First-principles data

Crystal, Symmetry, Theory, Result
NaHSe, R-3m, r²SCAN, volume of the unit cell (hexagonal axes) 345.0 Å³; number of formula units Z 6; volume per atom 19.17 Å³
AgMg2AlS4, I-42m, r²SCAN, volume of the unit cell (Z = 2) 350.2 Å³
Be₁₂BC₅, "P4/mmm, No. 123", r²SCAN, volume of the unit cell 124.4 Å³; number of formula units Z 1
Zr6ZnSb2, P-62m, MACE-MPA-0 (machine-learned potential), volume of the unit cell 195.8 Å³; number of atoms in the cell 9
LaAuPd₂ intermetallic, "R3m, No. 160", OFR2, volume of the unit cell (hexagonal axes) 252.1 Å³; number of formula units Z 3
SnSi2CGe2, P3m1, PET-MAD-S 1.6 (machine-learned potential), volume of the unit cell (6 atoms) 116.7 Å³
MnFeNi, P3m1, GGA-PBE, volume of the unit cell 31.97 Å³; number of atoms in the cell 3
lead sulfide PbS₂, "Pa3̄, No. 205", r2SCAN+rVV10, volume of the unit cell 326.4 Å³; number of atoms in the cell 12
Ca6NiGe, Amm2, r²SCAN, volume of the unit cell (16 atoms) 511.0 Å³
RbZrP2Se7, C2, r2SCAN+rVV10, volume of the unit cell (Z = 2) 632.5 Å³
ZrRuFeAl intermetallic, "F4̄3m, No. 216", TM, volume of the unit cell (Z = 4) 231.5 Å³
LaTiPt₂Zn intermetallic, "I4̄m2, No. 119", GGA-PBEsol, volume of the unit cell (Z = 2) 192.9 Å³; volume per atom 19.29 Å³